Ru2Al3 (space group I4/mmm) was studied in HSE06, where its mean density of states in a window of roughly ±0.2 eV centred on E_F equals 0.186 states/eV per atom.
ordered Hf0.5Ti0.5IrSb (space group Pm) was studied in r2SCAN, where its elastic constant C11 equals 272 GPa, its elastic constant C12 equals 112 GPa, its elastic constant C13 equals 124 GPa, its elastic constant C22 equals 272 GPa, its elastic constant C23 equals 124 GPa and its elastic constant C33 equals 261 GPa.
LuVO4 (space group Cmcm) was studied in r2SCAN+D3(BJ)-ATM, where its static relative permittivity equals 11.4.
Within r2SCAN, Bi3In5S12 (space group C2/m) is found to have a wavenumber ν̃ of the most intense IR line of 120 cm-1, an IR intensity of the most intense mode of 2171 km/mol, a combined IR intensity of all vibrational modes of 12002 km/mol and a wavenumber of the highest-lying longitudinal polar phonon of 339 cm-1.